crystal & space group & functional & result \\
\hline
Rh2SnGe & P21/c & r²SCAN & mean Bader basin volume (Rh) 17.7 Å³; mean Bader basin volume (Sn) 18.1 Å³; mean Bader basin volume (Ge) 13.8 Å³ \\
Ag$_2$AlGeSe$_4$ & I$\bar{4}$, no. 82 & r2SCAN+rVV10 & mean Bader basin volume (Ag) 23.4 Å³; mean Bader basin volume (Al) 6.5 Å³; mean Bader basin volume (Ge) 19.7 Å³; mean Bader basin volume (Se) 32.6 Å³ \\
Rb8As2Se & Immm & r2SCAN+rVV10 & mean Bader basin volume (Rb) 31.0 Å³; mean Bader basin volume (As) 57.8 Å³; mean Bader basin volume (Se) 53.9 Å³ \\
Y$_3$Pd$_8$Zn & R3m, no. 160 & r²SCAN & mean Bader basin volume (Y) 15.4 Å³; mean Bader basin volume (Pd) 19.3 Å³; mean Bader basin volume (Zn) 17.1 Å³ \\
Ca$_2$SnGe & Amm2, no. 38 & r²SCAN & mean Bader basin volume (Ca) 15.7 Å³; mean Bader basin volume (Sn) 41.0 Å³; mean Bader basin volume (Ge) 37.6 Å³ \\
Tl$_2$Pd$_3$(P$_2$O$_7$)$_2$ & Imma, no. 74 & r²SCAN & mean Bader basin volume (Tl) 30.7 Å³; mean Bader basin volume (Pd) 18.9 Å³; mean Bader basin volume (P) 2.9 Å³; mean Bader basin volume (O) 15.8 Å³ \\
LaGeF$_7$ & P2$_1$/c, no. 14 & r²SCAN & mean Bader basin volume (La) 17.8 Å³; mean Bader basin volume (Ge) 5.4 Å³; mean Bader basin volume (F) 14.9 Å³ \\
Cs$_3$Li$_2$GaMo$_4$O$_{16}$ & I$\bar{4}$2d, no. 122 & r²SCAN & mean Bader basin volume (Cs) 34.2 Å³; mean Bader basin volume (Li) 3.0 Å³; mean Bader basin volume (Ga) 8.7 Å³; mean Bader basin volume (Mo) 11.3 Å³; mean Bader basin volume (O) 18.2 Å³ \\
Mo$_4$BeB$_3$ & Pmm2, no. 25 & r²SCAN & mean Bader basin volume (Mo) 13.6 Å³; mean Bader basin volume (Be) 2.5 Å³; mean Bader basin volume (B) 9.2 Å³ \\
Sr$_2$InSnN & P2$_1$/m, no. 11 & r2SCAN+rVV10 & mean Bader basin volume (Sr) 20.6 Å³; mean Bader basin volume (In) 27.3 Å³; mean Bader basin volume (Sn) 45.9 Å³; mean Bader basin volume (N) 21.1 Å³ \\
MgAuAl$_2$ & Cmcm, no. 63 & r²SCAN & mean Bader basin volume (Mg) 6.5 Å³; mean Bader basin volume (Au) 38.5 Å³; mean Bader basin volume (Al) 13.3 Å³ \\
Sr3Ni4In2 & C2/m & r²SCAN & mean Bader basin volume (Sr) 20.8 Å³; mean Bader basin volume (Ni) 21.5 Å³; mean Bader basin volume (In) 27.7 Å³ \\
Ca$_2$IrAuN & P4/mmm, no. 123 & r²SCAN & mean Bader basin volume (Ca) 13.0 Å³; mean Bader basin volume (Ir) 25.1 Å³; mean Bader basin volume (Au) 32.4 Å³; mean Bader basin volume (N) 12.0 Å³ \\
MnPd$_3$Au$_2$ & Cmmm, no. 65 & r²SCAN & mean Bader basin volume (Mn) 10.9 Å³; mean Bader basin volume (Pd) 15.9 Å³; mean Bader basin volume (Au) 18.0 Å³ \\
RhIn3 & Pnma & r²SCAN & mean Bader basin volume (Rh) 20.5 Å³; mean Bader basin volume (In) 20.8 Å³ \\
Cs$_3$PbHg$_2$F$_9$ & P$\bar{3}$m1, no. 164 & r²SCAN & mean Bader basin volume (Cs) 35.0 Å³; mean Bader basin volume (Pb) 20.2 Å³; mean Bader basin volume (Hg) 17.8 Å³; mean Bader basin volume (F) 16.0 Å³ \\